Simulation summary

crystal, space group, case, method, remark, result
trigonal W₃MoSe₄S₄, P3m1, temperature: 600 K, r2SCAN+rVV10, -, force from third-order IFCs as % of that from second-order IFCs at classical thermal displacements 17; percentage of the inverse lifetime of heat-carrying phonons due to four-phonon collisions 7; percentage of lattice thermal conductivity from wave-like tunnelling 0.00
hexagonal Na₃Ca₃AlSb₄, P6₃mc, -, r2SCAN+rVV10 and r2SCAN, signs depend on the cell's orientation, piezoelectric constant e15 0.02 C m⁻²; piezoelectric constant e31 0.26 C m⁻²; piezoelectric constant e33 -0.59 C m⁻²
orthorhombic Ho₃Tl₅, Cmcm, -, r2SCAN, 4f levels left out, computed energy band gap 0.0 eV
orthorhombic Bi₂WO₇, Pca2₁, -, r2SCAN+rVV10, -, crystal density 8.36 g/cm3; energy above the lowest-energy combination of other phases 50 meV atom⁻¹; E_coh per atom 5.01 eV per atom
orthorhombic MgPb₂Sn₂Te₅, Imm2, -, HSE06, -, E_form -0.5 eV per atom
tetragonal MgIn₂Ge, P4/mmm, -, r2SCAN, -, hyperbolic bandwidth 0.00 eV; average imaginary part of the interband relative permittivity (800–2500 nm) 53
tetragonal CaMgPd₆, P4/mmm, -, r2SCAN, -, "CIELAB lightness 78; colour parameter a* 0.00; b* value 2; CIE 1976 a,b chroma 2"
CdSi(As₁₋ₓPₓ)₂ (x = 0.893), I-42d, randomly substituted solid solution, r2SCAN, -, E_form -0.3 eV per atom
orthorhombic La₅In₂Te₂, Cmce, -, r2SCAN+rVV10, -, principal EFG component V_zz at the In site 7.42 ×10²¹ V/m²; η_Q(In) 0.02; unsigned quadrupole coupling constant (QCC) of In 138 MHz; highest NQR transition frequency for In 23.1 MHz; principal EFG component V_zz at the Te site -2.37 ×10²¹ V/m²; η_Q(Te) 0.58
orthorhombic NaP, P2₁2₁2₁, -, r2SCAN, -, bulk elastic modulus 30 GPa
monoclinic SrTiGeO₅, C2/c, -, r2SCAN, -, distance to the convex hull 0.0 meV atom⁻¹; E_coh per atom 5.93 eV per atom; crystal density 4.69 g/cm3
monoclinic CeRuSn(001) slab, C2/m, 9.6 Å thick, PBEsol, "doubtful: the average over energy may be far from the value at the Fermi level itself, and can even change the other way", average DOS within approximately ±0.2 eV of the Fermi level 1.067 states/eV per atom